Simulation summary

Within r2SCAN+rVV10 with HSE06 band edges, I4/mmm TaNi2(001) on P4/nmm ThOTe(001) (remark: this method failed a lab check: a barrier's change between two metals on one substrate) is found to have an electron barrier of -0.09 eV and a hole barrier of 0.63 eV. La$_{3}$In/O-terminated diamond(110) was studied in r2SCAN with HSE06 band edges (remark: this method failed its lab check), where its electron barrier equals 4.00 eV and its hole barrier equals 1.29 eV. Within r2SCAN+rVV10 with HSE06 band edges, Pt$_{3}$Te$_{4}$(0001)/yttrium orthovanadate (100) (remark: this method failed a lab check: a barrier's change between two metals on one substrate) is found to have an electron barrier of 0.63 eV and a hole barrier of 3.82 eV. Within r2SCAN+rVV10 with HSE06 band edges, AuSn(10$\bar{1}$0)/gold(I) iodide (001) (remark: this method failed a lab check: a barrier's change between two metals on one substrate) is found to have an electron barrier of 1.17 eV and a hole barrier of 0.928 eV. gold(111) on a zirconium silicate (101) substrate was studied in r2SCAN+rVV10 with HSE06 band edges, where its electron barrier equals 3.74 eV. TaNi$_{2}$(001)/aluminum fluoride (01$\bar{1}$2) was studied in r2SCAN+rVV10 with HSE06 band edges (remark: this method failed a lab check: a barrier's change between two metals on one substrate), where its electron barrier equals 3.44 eV and its hole barrier equals 7.31 eV. Within r2SCAN with HSE06 band edges, lead/6H-SiC(000$\bar{1}$) (remark: this method failed its lab check) is found to have an electron barrier of 2.50 eV and a hole barrier of 0.40 eV. Within r2SCAN+rVV10 with HSE06 band edges, thulium(0001)/lithium hexafluorozirconate (10$\bar{1}$1), lattice match 2 (remark: this method failed a lab check: a barrier's change between two metals on one substrate; 4f levels left out) is found to have an electron barrier of 1.07 eV and a hole barrier of 7.92 eV. Within r2SCAN+rVV10 with HSE06 band edges, niobium arsenide (001)/silica(001) (I$\bar{4}$2d) (remark: this method failed a lab check: a barrier's change between two metals on one substrate) is found to have an electron barrier of 3.18 eV and a hole barrier of 4.65 eV. Within r2SCAN+rVV10 with HSE06 band edges, Y$_{2}$BiO$_{2}$(101)/barium disilicate (100) (remark: this method failed a lab check: a barrier's change between two metals on one substrate) is found to have an electron barrier of 1.50 eV and a hole barrier of 5.18 eV. niobium gallium carbide (10$\bar{1}$0)/SrBi$_{2}$O$_{4}$(100) was studied in r2SCAN+rVV10 with HSE06 band edges (remark: this method failed a lab check: a barrier's change between two metals on one substrate), where its electron barrier equals 0.28 eV and its hole barrier equals 3.26 eV. Within r2SCAN+rVV10 with HSE06 band edges, tungsten mononitride (0001)/indium disilicate (110) (remark: this method failed a lab check: a barrier's change between two metals on one substrate) is found to have an electron barrier of 0.40 eV and a hole barrier of 4.37 eV. In experiments on Au on Ga2O3 (β), the Schottky barrier for electrons is 1.71 eV (1.1e+17 carriers per cm³, n-type, e-beam evaporated contact, ideality factor 1.09, inhomogeneous barrier, I-V). gold(001) on a β-gallia-structured gallium oxide (100) substrate was studied in r2SCAN+rVV10 with HSE06 band edges, where its electron barrier equals 0.99 eV. Within r2SCAN+rVV10 with HSE06 band edges, nickel arsenide (10$\bar{1}$0)/AlInAs$_{2}$(100) [zincblende (110)] (remark: this method failed a lab check: a barrier's change between two metals on one substrate) is found to have an electron barrier of 0.64 eV and a hole barrier of 0.76 eV. Within r2SCAN+rVV10 with HSE06 band edges, tantalum(110) on a boron arsenide (110) substrate is found to have an electron barrier of 1.37 eV. Within r2SCAN+rVV10 with HSE06 band edges, scandium monosulfide (100)/hexagonal boron nitride (0001) (remark: this method failed a lab check: a barrier's change between two metals on one substrate) is found to have an electron barrier of 1.44 eV and a hole barrier of 4.07 eV. Within r2SCAN with hybrid band edges, a film of a-Nb$_{0.8}$Zr$_{0.2}$O$_{2.4}$ on 4H-SiC (remark: a learned potential made the glass; this method failed a lab check: barrier for electrons) is found to have an electron barrier of -0.289 eV. Within r2SCAN+rVV10 with HSE06 band edges, I41/amd Sn(110) on P3121 Te(10-10) (remark: this method failed a lab check: a barrier's change between two metals on one substrate) is found to have an electron barrier of 0.313 eV and a hole barrier of 0.0990 eV. Within r2SCAN+rVV10 with HSE06 band edges, hexagonal lanthanum(0001)/copper indium telluride (103) (remark: this method failed a lab check: a barrier's change between two metals on one substrate) is found to have an electron barrier of 0.17 eV and a hole barrier of 0.66 eV. VPt on ZnO(000-1) was studied in r2SCAN with HSE06 band edges (remark: this method failed its lab check), where its electron barrier equals 0.56 eV and its hole barrier equals 1.94 eV. Within r2SCAN+rVV10 with HSE06 band edges, Zr$_{2}$InN(0001)/silicon(111) (remark: this method failed a lab check: a barrier's change between two metals on one substrate) is found to have an electron barrier of 0.35 eV and a hole barrier of 0.76 eV. Within r2SCAN+rVV10 with HSE06 band edges, tin(100) on an yttrium oxyfluoride (0001) substrate is found to have an electron barrier of 3.17 eV. Within r2SCAN+rVV10 with HSE06 band edges, P63/mmc Hf(10-10) on R3m Ga3PO7(11-20) (remark: this method failed a lab check: a barrier's change between two metals on one substrate) is found to have an electron barrier of 0.532 eV and a hole barrier of 4.93 eV. Within r2SCAN with HSE06 band edges, tantalum diboride/InGaAs$_{2}$(001) (remark: this method failed a lab check: a barrier's change between two contacts on one III–V crystal; this method failed a lab check: a barrier's change between two nitrides or other such compounds on Si or Ge) is found to have an electron barrier of -0.07 eV and a hole barrier of 0.59 eV. Within r2SCAN+rVV10 with HSE06 band edges, molybdenum disilicide (001)/magnesium phosphide (110) (remark: this method failed a lab check: a barrier's change between two metals on one substrate) is found to have an electron barrier of 0.483 eV and a hole barrier of 1.75 eV. Within r2SCAN+rVV10 with HSE06 band edges, diplatinum silicide (100)/BaMg$_{2}$Bi$_{2}$(10$\bar{1}$1) (remark: this method failed a lab check: a barrier's change between two metals on one substrate) is found to have an electron barrier of 0.37 eV. Within r2SCAN with HSE06 band edges, cobalt/Ga$_{2}$AsP(001) (remark: this method failed a lab check: a barrier's change between two contacts on one III–V crystal; this method failed a lab check: a barrier's change between two nitrides or other such compounds on Si or Ge) is found to have an electron barrier of 1.11 eV and a hole barrier of 0.69 eV. Within r2SCAN with HSE06 band edges, PdTe2 on GaN(10-10) (remark: this method failed its lab check) is found to have an electron barrier of 1.15 eV and a hole barrier of 2.00 eV. Within r2SCAN with HSE06 band edges, Nb$_{3}$Au$_{2}$/3C-SiC(001) (remark: this method failed its lab check) is found to have an electron barrier of 0.54 eV and a hole barrier of 1.69 eV. Within r2SCAN with HSE06 band edges, LaIr$_{2}$/AlGaAs$_{2}$(001) (remark: this method failed its lab check) is found to have an electron barrier of 0.64 eV and a hole barrier of 1.10 eV. the monolayer arsenene/copper(100) interface was studied in r2SCAN+rVV10 with HSE06 band edges (remark: this method failed a lab check: a barrier's change between two contacts, against spectra), where its electron barrier equals 0.707 eV and its hole barrier equals 1.40 eV. Within r2SCAN+rVV10 with HSE06 band edges, tetragonal yttrium disilicide (001)/InGa$_{3}$N$_{4}$(010) [wurtzite (11-20)] (remark: this method failed a lab check: a barrier's change between two metals on one substrate) is found to have an electron barrier of 0.16 eV and a hole barrier of 2.02 eV.